Computed values

Cs₄HfTiAs₄ [I222, orthorhombic] | r2SCAN+rVV10 | ρ_calc 4.65 g/cm^3 | formation energy with respect to competing phases -3 meV per atom | cohesive energy 3.54 eV atom⁻¹
ZnBeSe₂ [Pmn2₁, orthorhombic] | r2SCAN | single-axis rms displacement u_rms (Zn, 0 K) 0.047 angstrom | single-axis rms displacement u_rms (Be, 0 K) 0.069 angstrom | single-axis rms displacement u_rms (Se, 0 K) 0.040 angstrom
InGa2Al [P4/mmm] | r2SCAN | In 5s projected DOS at the Fermi level (states/eV per In atom) 0.14 | In 5p projected DOS at the Fermi level (states/eV per In atom) 0.28 | Ga 4s projected DOS at the Fermi level (states/eV per Ga atom) 0.12 | Ga 4p projected DOS at the Fermi level (states/eV per Ga atom) 0.30 | Al 3p projected DOS at the Fermi level (states/eV per Al atom) 0.22
Hf₂Ge [I4/mcm, tetragonal], Lu on the Hf site, 1 in 16 | HISS | electronic DOS in a window of about ±0.4 eV centered on the Fermi energy 0.322 states/eV per atom
(0001)-oriented SnVO₂ surface [R3̄m, rhombohedral], terminated by half a layer of Sn over O | r2SCAN | magnetic moment within the atomic spheres of the uppermost V atoms 1.41 Bohr magnetons
MnSO₃·3H₂O [P2₁/c, monoclinic] | r2SCAN+U+rVV10 shifted to the HSE06 gap | long-wavelength refractive index 1.63 | high-frequency dielectric constant 2.65 | n at 589 nm 1.64 | zero-frequency electronic birefringence Δn(0) 0.039 | optical anisotropy Δn (589 nm) 0.042 | Abbe number 57 [experiment: MnSO3(H2O)3 (gravegliaite, Pnma): refractive index = 1.636 (single crystal, at 589 nm, greatest principal value)]
tetragonal thallium indium telluride [I4/mcm, tetragonal] | r2SCAN+rVV10 shifted to the HSE06 gap | calculated blueshift of the absorption onset from the bandgap 0.62 eV | absorption threshold for vertical transitions at α = 10 μm⁻¹ 2.08 eV | α at 589 nm (direct transitions only) 10 per μm | ideal solar conversion efficiency of a 0.5 micron thick PV cell without phonon-assisted absorption 15.9 %
Ba₂Sr₂Ni₈V₇MoO₃₂ [C2, monoclinic] | r2SCAN+U | modulus of elasticity in shear 47 GPa | elastic modulus (E) 123 GPa
BaFeNiAs₂ [I4̄m2, tetragonal] | r2SCAN | Vzz(Ba) -5.76 ×10²¹ V/m² | EFG asymmetry (Ba) 0.00 | magnitude of CQ(Ba) 32.9 MHz | highest pure quadrupole resonance frequency of barium 16.4 MHz | Vzz(Fe) 1.85 ×10²¹ V/m² | EFG asymmetry (Fe) 0.07
BiFeIO₆ [P3̄1c, trigonal] | r2SCAN | number of 6s electrons per bismuth atom in filled states 1.8 | occupied Bi 6s band centre relative to the VBM -9.55 eV | number of 6p electrons per bismuth atom in filled states 1.2 | occupied Bi 6p band centre relative to the VBM -5.40 eV | number of 3d electrons per iron atom in filled states 5.8 | occupied Fe 3d band centre relative to the VBM -4.56 eV
Nb2GeSiSb2 [P-4m2] | r2SCAN | Vzz(Nb) -6.38 ×10²¹ V/m² | EFG asymmetry (Nb) 0.15 | magnitude of CQ(Nb) 49.3 MHz | highest pure quadrupole resonance frequency of niobium 8.21 MHz | Vzz(Ge) -12.7 ×10²¹ V/m² | EFG asymmetry (Ge) 0.00
LaCo₂BGe [I4mm, tetragonal] | r2SCAN-L (remark: doubtful: it includes the strain energy of another functional's geometry) | formation energy -0.5 eV atom⁻¹